First-principles data

According to r²SCAN with HSE06 band edges, Nd_Ga in BaNdGaO4 [P212121] (remark: 4f levels left out) has a (+/0) CTL above the VBM of 0.92 eV, a (+/0) CTL below the CBM of 4.55 eV, a (0/2-) CTL above the VBM of 4.40 eV and a (0/2-) CTL below the CBM of 1.07 eV.
At the r²SCAN + spin-orbit coupling level, HfVGa [I4/mmm] shows a V orbital moment for magnetization along [1 −1 0] of -0.047 Bohr magnetons and a V orbital moment for magnetization along [110] of -0.057 Bohr magnetons.
At the RS-DDH level, SrIn2Ge2O8 [P-3] shows a computed bandgap energy of 5.23 eV.
According to r2SCAN, ZrPd2Ag [Pmmn] has a N_4d(EF) of Zr in states/(eV·Zr atom) of 0.87, a N_4d(EF) of Pd in states/(eV·Pd atom) of 0.14 and a N_4d(EF) of Ag in states/(eV·Ag atom) of 0.051.
According to r²SCAN+rVV10, Ba2PF [P3m1] has an electron DOS effective mass of 0.38 m0, a CB effective density of states at 300 K of 5.9e+18 cm⁻³, a ΔE to next CB of 2.16 eV, a mh* of 5.4 m0, a density of states effective mass of holes of 16 m0 and an effective density of states in the valence band at 300 K of 1.6e+21 cm⁻³.
At the r2SCAN level, Zr2Si3As [Cmcm] shows an E_form of -0.75 eV atom⁻¹.
At the r²SCAN+rVV10 level, BaMgS2 [Pmmn] shows a Pugh's ductility index (B/G) of 1.94, a longitudinal speed of sound of 4.98 km s⁻¹, a shear wave velocity of 2.75 km s⁻¹, a Debye sound velocity vD of 3.06 km s⁻¹, a Debye characteristic temperature of 311 K and an amorphous limit of the lattice thermal conductivity of 0.68 W/(m K).
According to r2SCAN, LaMg2InSn [I4mm] has a plasma energy ħω_p of 3.48 eV, a Fermi-surface rms average of vF of 4.14 ×10⁵ m/s, a resistivity–mean free path product (ρλ) of 18.9 ×10⁻¹⁶ Ω m², a minimum plasma energy ħω_p of 3.06 eV, an ωp,max of 4.21 eV and an electrical resistivity times electron mean free path (ρ·λ) for transport along the best axis of 12.3 ×10⁻¹⁶ Ω m².
At the r2SCAN level, Ca3Ni4Sn2 [C2/m] shows a Bader partial charge averaged over Ca sites of 1.35 e, a Bader partial charge averaged over Ni sites of -0.74 e and a Bader partial charge averaged over Sn sites of -0.54 e.
At the r2SCAN level, NaCa2PbSe3Br [Pmmm] shows a modulus of rigidity (G) of 27 GPa and a Young modulus of 67 GPa.
At the LDA level, H_i^× in α-SrGeP2O8 (48-atom supercell, elemental reference states) (remark: doubtful: it includes the strain energy of another functional's geometry) shows a ΔEf of 1.61 eV.
At the r²SCAN+rVV10 level, amorphous Si40B39Al21 oxynitride with 19% N (remark: a learned potential made the glass) shows a density ρ of 2.311 g cm⁻³, a Young modulus of 75.917 GPa, an average cation coordination number of 3.600, an average bond length of 1.601 Å and an energy of formation of -2.434 eV atom⁻¹.